Calculated properties

- silver aluminium selenide (P-4m2): r2SCAN and r2SCAN+rVV10 (remark: signs depend on the cell's orientation) purely electronic Pockels coefficient r51 0.01 pm/V, purely electronic Pockels coefficient r13 0.01 pm/V
- SrRhIrB2 (I-4m2): r2SCAN volume per atom 16.2 Å3/atom
- Tl4HgF4 (I4/m): r2SCAN+rVV10 shifted to the HSE06 gap refractive index perpendicular to the c axis at 589 nm 2.41, nc(589 nm) 2.48
- LaY2Ni2B2N3 (I4/mmm): r2SCAN Drude plasma energy ħΩ_p 3.39 eV, square root of the mean-square Fermi velocity 4.36 ×10⁵ m/s, ρ0 × λ 19.6 ×10⁻¹⁶ Ω m², ωp,min 2.37 eV, maximum plasma frequency 3.80 eV, resistivity scaling figure of merit ρλ for the best axis 15.8 ×10⁻¹⁶ Ω m²
- Ca2Pd2Pt2P3 (I-4m2): r2SCAN net magnetic moment μ 0.00 μB/atom
- CaMoON2 (P1): HSE06 calculated VBM–CBM gap 1.74 eV
- Zn2VN3 (Cmc21), point defect Ni_Zn: r2SCAN with HSE06 band edges (remark: further charges may be stable) zero-phonon transition energy for electron capture by the q = +1 defect 1.39 eV, lattice reorganization energy λ (e⁻ capture, initial q = +1) 0.29 eV, mean phonon energy ħω for electron capture at q = +1 77 meV, lower bound on the HR factor for electron capture at charge +1 3.7, classical CC-diagram barrier to nonradiative electron trapping by a defect of charge +1 1.04 eV, emission peak energy for radiative electron capture in charge state +1 1.10 eV
- RbNaSiF6 (P312): r2SCAN energy above the convex hull 27 meV/atom, cohesive energy of the solid 4.66 eV atom⁻¹, density 2.82 g/cm3